First-principles data

frohbergite (FeTe₂) by LDA → volume of the conventional unit cell (6 atoms) 122.9 Å³
beta-AlNi by LDA → volume of the conventional unit cell (2 atoms) 22.85 Å³, volume per atom 11.43 Å³
LiHF₂ (R-3m, No. 166) by SevenNet-l3i5 (machine-learned potential) → volume of the conventional unit cell (hexagonal axes) 106.8 Å³, number of atoms in the cell 12, volume per atom 8.901 Å³
Pb₄TeCl₆ (Imm2, No. 44) by r2SCAN+rVV10 → volume of the conventional unit cell 604.1 Å³, number of formula units Z 2
WMnSiS₆ (P-1, No. 2) by r2SCAN+rVV10 → volume of the conventional unit cell (Z = 4) 789.1 Å³
K₂Pd₂CoS₄ (potassium palladium cobalt sulfide) (Fmmm, No. 69) by r2SCAN → volume of the conventional unit cell (Z = 4) 824.0 Å³
Hf2Au (I4/mmm) by LDA → volume of the conventional unit cell 115.4 Å³, number of atoms in the cell 6
Cs2Li4Ac2BiSb3 (Cm) by HSE06 → volume of the conventional unit cell (Z = 2) 818.4 Å³